1. Dy2Fe2Si2C [C2/m]: r²SCAN vibrational entropy (50 K) 13.3 J/(mol K), vibrational entropy (100 K) 49.7 J/(mol K), vibrational entropy (200 K) 121.8 J/(mol K), vibrational entropy (298 K) 177.1 J/(mol K), vibrational entropy (600 K) 288.4 J/(mol K), vibrational entropy (1000 K) 375.2 J/(mol K)